Simulation summary

Q: What does PBEsol+DMFT give for cubic CrIr₃ (Pm3̄m, cubic)?
A: The linear specific heat coefficient γ is 17.660 mJ/(mol K²).

Q: What does PBEsol+DMFT give for Mo3As (Pm-3n)?
A: The linear specific heat coefficient γ is 5.700 mJ/(mol K²).

Q: What does PBEsol+DMFT give for hexagonal Zr₂NiSbP (P6₃/mmc, hexagonal) (+1.2% biaxial strain in the (0001) plane)?
A: The linear specific heat coefficient γ is 5.845 mJ/(mol K²).

Q: What does PBEsol+DMFT give for the (100) surface of tetragonal TiPd₂Sn (I4/mmm, tetragonal) (4.3 Å film)?
A: The linear specific heat coefficient γ is 7.708 mJ/(mol K²).

Task: estimate the r²SCAN result for hexagonal Gd₅Pt₃ (P6₃/mcm, hexagonal).
Answer: energy above hull (E_hull) 38 meV atom⁻¹, E_coh 5.62 eV per atom, electronic density of states at the Fermi level N(E_F) 0.78 per eV per atom, unenhanced Sommerfeld coefficient γ 14.80 mJ/(mol K²), volumetric mass density 11.46 g/cm³ and SOC-corrected formation energy -0.963 eV per atom

Task: estimate the r²SCAN result for monoclinic VMoAu (C2/m, monoclinic).
Answer: energy above hull (E_hull) 109 meV atom⁻¹, E_coh 4.61 eV per atom, electronic density of states at the Fermi level N(E_F) 0.53 per eV per atom, unenhanced Sommerfeld coefficient γ 3.72 mJ/(mol K²), volumetric mass density 12.07 g/cm³ and SOC-corrected formation energy -0.051 eV per atom

Task: estimate the r²SCAN result for Hf2MnAl (P4/mmm).
Answer: energy above hull (E_hull) 90 meV atom⁻¹, E_coh 5.13 eV per atom, electronic density of states at the Fermi level N(E_F) 0.22 per eV per atom, unenhanced Sommerfeld coefficient γ 2.08 mJ/(mol K²), volumetric mass density 10.69 g/cm³ and SOC-corrected formation energy -0.248 eV per atom

Q: What does r²SCAN give for Ba2WO3F4 (Cc)?
A: The phonon entropy at 50 K is 31 J/(mol K), the phonon entropy at 100 K is 91 J/(mol K), the phonon entropy at 200 K is 197 J/(mol K), the phonon entropy at 298 K is 276 J/(mol K), the phonon entropy at 600 K is 433 J/(mol K) and the phonon entropy at 1000 K is 556 J/(mol K).